With r²SCAN+rVV10, we obtain for hexagonal BaPdBi (P6_3/mmc) a Pd quadrupolar coupling constant C_Q (absolute value) of 43.9 MHz, a highest ν_NQR(Pd) of 13.2 MHz, a Bi-site V_zz of -42.2 ×10²¹ V/m², an EFG asymmetry parameter η at the Bi site of 0.00, a Bi quadrupolar coupling constant C_Q (absolute value) of 430 MHz and a highest ν_NQR(Bi) of 71.7 MHz.
With DFT (r2SCAN), we obtain for In2Si2O7 (Fd-3m) a highest phonon frequency ω_max of 897 cm^-1, a ⟨ω_ph⟩ of 450 cm^-1, a θ_D (from mean phonon frequency) of 864 K, a width of the largest phonon bandgap of 8 cm^-1, a ZPE of 83.7 meV atom⁻¹ and a specific heat c_v at 298 K of 0.463 kJ/(kg K).
Calculations on electrons in MgMoN2 (P63/mmc) with r²SCAN + spin-orbit coupling (remark: The undoped crystal's own electrons and holes change the coefficient by 10 μV/K or more up to 10¹⁹ per cm³ at 900 K, and the second set's often at heavier doping and lower temperature too. Those values hang on the gap, and on giving electrons and holes the same relaxation time. r2SCAN usually makes a gap too narrow. HSE06 gives these bands a gap of 1.24 eV) yield a largest ratio of power factor to scattering time at 300 K of 22 ×10¹⁰ W/(m K² s), a largest ratio of power factor to scattering time at 600 K of 42 ×10¹⁰ W/(m K² s) and a largest ratio of power factor to scattering time at 900 K of 67 ×10¹⁰ W/(m K² s).
With DFT (r2SCAN), we obtain for an isolated Sn solute atom in hexagonal Hf5Al3N (P6_3/mcm) (remark: it replaces Al) a heat of solution ΔH_sol at the solubility limit of -0.17 eV and a solute relaxation volume of 4.3 Å³ per solute atom.
With DFT (r2SCAN), we obtain for orthorhombic EuSbBS4 (Pnma) a Eu-site V_zz of -4.08 ×10²¹ V/m², an EFG asymmetry parameter η at the Eu site of 0.69, a Eu quadrupolar coupling constant C_Q (absolute value) of 89.1 MHz, a highest ν_NQR(Eu) of 24.8 MHz, a Sb-site V_zz of -28.7 ×10²¹ V/m² and an EFG asymmetry parameter η at the Sb site of 0.43.
With r²SCAN+rVV10, we obtain for the (103) surface plane of tetragonal NiSnGe2As4 (I-42m) (no spin) a surface energy per unit area of 0.76 J/m^2.
With DFT (r2SCAN), we obtain for B18Fe68Zr14 amorphous alloy (remark: a learned potential made the glass) a mass per unit volume of 7.21 g/cm3.
Calculations on tetragonal BeZnSi2As4 (I-4) with DFT (PBEsol) yield a formation energy per atom of -0.17 eV per atom.
With PET-MAD-S 1.6+D3(BJ) (machine-learned potential), we obtain for rhombohedral SrCaBiBr (R3m) a bulk modulus of 25 GPa.
With DFT (r2SCAN), we obtain for tetragonal MnCuAl (P4/nmm) a CIELAB lightness L* of 80, a CIELAB red-green coordinate a* of 0.00, a CIELAB b* of 7 and a chroma C* of 7.
With DFT (r2SCAN), we obtain for monoclinic Tl2AcReO6 (C2/m) a theoretical band-gap energy of 1.15 eV.
With DFT (r2SCAN), we obtain for neutral V_Zr (8-fold site) in hexagonal Zr10Ga3Sb3 (P-62m) (32-atom cell, from the pure elements) a defect formation enthalpy ΔH_f of 2.17 eV.
With DFT (r2SCAN), we obtain for triclinic Ag2C2O5 (P1) a volume per atom of 12.2 Å³ per atom.
Calculations on AlCu (P6/mmm) (+2.4% uniaxial strain along [1-100]) with r²SCAN+D4 (remark: doubtful) yield an E(ε) − E(0) of 3.361 meV atom⁻¹.
Calculations on monoclinic KLuFeS3 (Cm) with DFT (r2SCAN) yield an E above hull of 17 meV atom⁻¹, an E_coh per atom of 4.71 eV per atom and a theoretical density of 4.13 g/cm3.
With DFT (r2SCAN), we obtain for tetragonal HfFe4P2 (P4_2/mnm) a P-site V_zz of 0.63 ×10²¹ V/m² and an EFG asymmetry parameter η at the P site of 0.42.
With hybrid DFT (HSE06), we obtain for BaTbMn2O6 (Cmmm) (remark: 4f levels left out) a theoretical energy gap for one spin direction of 4.19 eV.
With SevenNet-l3i5 (machine-learned potential), we obtain for B2 NiTi (at 16 GPa) a shear modulus (VRH average) of 28.88 GPa, a Young's modulus E in the Hill approximation of 83.57 GPa, an elastic stiffness c11 of 273.3 GPa, an elastic stiffness c12 of 256.8 GPa, an elastic stiffness c44 of 61.96 GPa and a Poisson's ratio ν_H in the Hill approximation of 0.447. As measured, NiTi (B2, Pm-3m) at ambient pressure has a C11 of 180 GPa, a C12 of 150 GPa and a C44 of 40 GPa. As measured, NiTi (austenite, Pm-3m) at ambient pressure has a Young's modulus of 83 GPa (approximate value) and a Poisson's ratio of 0.33 (typical value for wire). As measured, NiTi (phase not stated) at ambient pressure has a shear modulus of 27 GPa (parent (austenite) phase).
With DFT (PBEsol), we obtain for the (10-10) surface plane of trigonal Mn2Ga2Si (P-3m1) (10.4 Å film) a magnetic moment of 0.81 Bohr magnetons per atom.
Calculations on orthorhombic UAm2N4 (Pbam) with DFT (r2SCAN) yield a theoretical band gap of the insulating spin channel of 1.74 eV.
With r²SCAN+rVV10, we obtain for a-Zn0.45In0.34Sn0.21O1.38 (remark: a learned potential made the glass) an optical relative permittivity ε_opt of 4.43 and a static dielectric constant ε_0 of 15.9.
With TM, we obtain for Cs2PbSeSO8 (R3m) a directionally averaged hole effective mass (harmonic mean) of 3.213 m_e.
With r²SCAN+rVV10, we obtain for monoclinic C10H2N4O8Pb3 (C2/c) a bulk modulus of 24 GPa.
With DFT (r2SCAN), we obtain for tetragonal Ti4NbC4 (I4/m) an elastic constant C11 of 455 GPa, an elastic constant C12 of 89.9 GPa, an elastic constant C13 of 111 GPa, an elastic constant C33 of 464 GPa, an elastic constant C44 of 139 GPa and an elastic constant C66 of 168 GPa.